Computed values

## HfPd8Al2 [Immm, No. 71]
DFT-r2SCAN results
R(450 nm): 55 %
R(550 nm): 52 %
R(633 nm): 57 %
R(650 nm): 57 %

## Bi6TiV2O16 [C2]
DFT-r2SCAN results
elastic stiffness constant C11: 84.0 GPa
elastic stiffness constant C12: 24.5 GPa
elastic stiffness constant C13: 47.1 GPa
elastic stiffness constant C22: 133 GPa
elastic stiffness constant C23: 28.8 GPa
elastic stiffness constant C33: 135 GPa

## FeSnSi [I4/mmm, No. 139]
DFT-HSE06 results
remark: doubtful
atomic volume: 17.0 Å3/atom

## MgNi2Pt9 [P4/mmm, No. 123]
DFT-r2SCAN results
net magnetization: 0.00 μB/atom

## hexagonal YGaO3 [P6_3cm, No. 185], at T = 600 K
DFT-r2SCAN results
frequency ω at which the normalized cumulative κ_L reaches 50%: 66 cm⁻¹
frequency ω at which the normalized cumulative κ_L reaches 90%: 154 cm⁻¹

## CsAgCdTe2 [I-4m2, No. 119]
WC results
electron effective mass m*: 0.14 m_0

## Mn3Sn(PO4)6 [P1]
r2SCAN+U results
elastic stiffness constant C44: 67.5 GPa
elastic stiffness constant C55: 68.5 GPa
elastic stiffness constant C66: 56.0 GPa
elastic stiffness constant C14: 6.5 GPa
elastic stiffness constant C15: -0.7 GPa
elastic stiffness constant C16: 2.4 GPa

## Co2Se3S [C2/m, No. 12]
r2SCAN+rVV10 results
mean interband ε″ (800–2500 nm): 25